Q: What does PET-OMAD-S+D3(BJ) (machine-learned potential) give for TaMo2ReS8 [Pmm2]?
A: The unit cell volume (Z = 1) is 198.2 Å³.

Task: estimate the r2SCAN result for Ca2PtGe2 [P4/mbm].
Answer: unit cell volume 208.2 Å³ and number of atoms in the cell 10